Computed values

Y4AgIn (space group P4/mmm) was studied in r²SCAN, where its cell volume (6 atoms) equals 169.3 Å³. Within PBEsol, MgZn3Te4 (space group P-4m2) is found to have a cell volume (8 atoms) of 233.6 Å³. Lu2ScAlO6 (space group I4/m) was studied in MACE-MPA-0 (machine-learned potential), where its cell volume equals 221.9 Å³, its number of formula units Z equals 2 and its volume per atom equals 11.09 Å³. Within r2SCAN+U+rVV10, RbTiCl4 (space group Cmc21) is found to have a cell volume of 641.0 Å³ and a number of formula units Z of 4. Within PBEsol, YLu3Cu4C4 (space group Amm2) is found to have a cell volume of 352.4 Å³, a number of atoms in the cell of 24 and a volume per atom of 14.69 Å³. Y2ScInN4 (space group P4mm) was studied in PET-OMat-S (machine-learned potential), where its cell volume equals 108.8 Å³ and its number of formula units Z equals 1. Within r²SCAN, B2 IrAl (space group Pm-3m) is found to have a cell volume (Z = 1) of 26.83 Å³. Within r²SCAN, K2CoMnS4 (space group C2) is found to have a cell volume of 392.0 Å³ and a number of formula units Z of 2. cubic CaZrO3 (space group Pm-3m) was studied in PET-OMat-S+D3(BJ) (machine-learned potential), where its cell volume equals 69.63 Å³ and its number of formula units Z equals 1. Within r2SCAN+D3(BJ), HfCl3Br (space group Pmn2_1) is found to have a cell volume of 331.6 Å³, a number of atoms in the cell of 10 and a volume per atom of 33.16 Å³. BiI2 (space group I4/mmm) was studied in PBE+D3, where its cell volume (6 atoms) equals 211.7 Å³. Within TM, BaPt3Cu2 (space group P6/mmm) is found to have a cell volume of 105.8 Å³, a number of atoms in the cell of 6 and a volume per atom of 17.64 Å³. Within PBEsol, CsY5S8 (space group C2/m) is found to have a cell volume (Z = 2) of 738.5 Å³ and a volume per atom of 26.37 Å³. Within r2SCAN+rVV10, Cu3VTe2S2 (space group Cmm2) is found to have a cell volume (Z = 2) of 350.4 Å³. YTiS3 (space group Pm-3m) was studied in PBEsol, where its cell volume equals 98.12 Å³ and its number of formula units Z equals 1. NaVSeO4 (space group P-3m1) was studied in PBE+U, where its cell volume (14 atoms) equals 193.2 Å³. B2 LiMg (space group Pm-3m) was studied in PBE, where its cell volume (2 atoms) equals 40.32 Å³. MoCo2B4 (space group Immm) was studied in PBE, where its cell volume equals 115.3 Å³ and its number of formula units Z equals 2. Within PBE+D3(BJ), Sb2S3 (space group C2/m) is found to have a cell volume of 476.4 Å³ and a number of atoms in the cell of 20. Within r²SCAN, YInN2 (space group Pna2_1) is found to have a cell volume (16 atoms) of 267.0 Å³. LiLa3TiO7 (space group P2_1) was studied in r²SCAN, where its cell volume equals 312.2 Å³ and its number of formula units Z equals 2. Within HSE06, Cs2Ni2CoSe4 (space group P-1) is found to have a cell volume (9 atoms) of 260.3 Å³. Within SevenNet-0 (machine-learned potential), Cd2SSe (space group Fddd) is found to have a cell volume of 715.1 Å³, a number of formula units Z of 8 and a volume per atom of 22.35 Å³. HfSn3S7Se (space group P3m1) was studied in PBE+D3(BJ), where its cell volume equals 272.8 Å³ and its number of formula units Z equals 1.